{"compound": "Cd4Cu3", "space_group": "I4/mmm, no. 139", "method": "GGA-PBEsol", "unit-cell volume (Z = 2) [Å³]": 226.4}
{"compound": "Cu2ZnSiSe4", "space_group": "Pc", "method": "r2SCAN meta-GGA", "unit-cell volume [Å³]": 338.4, "number of atoms in the cell": 16}
{"compound": "Li2TaNbO6", "space_group": "R3, no. 146", "method": "WC", "unit-cell volume (hexagonal axes, 30 atoms) [Å³]": 317.4}
{"compound": "TaIr", "space_group": "Pnma, no. 62", "method": "r2SCAN+rVV10", "unit-cell volume (8 atoms) [Å³]": 128.4, "volume per atom [Å³]": 16.05}
{"compound": "GaBr2I", "space_group": "P63/mmc", "method": "AM05", "unit-cell volume (Z = 2) [Å³]": 339.6}
{"compound": "titanite-type CaAlSiO4F", "method": "r2SCAN meta-GGA", "unit-cell volume [Å³]": 344.3, "number of formula units Z": 4}
{"compound": "SrBa2F6", "space_group": "P-3m1, no. 164", "method": "SevenNet-l3i5 (machine-learned potential)", "unit-cell volume (Z = 1) [Å³]": 174.0}
{"compound": "Ga4As3Bi", "space_group": "P-43m, no. 215", "method": "PET-OMat-S+D3(BJ) (machine-learned potential)", "unit-cell volume (8 atoms) [Å³]": 200.9}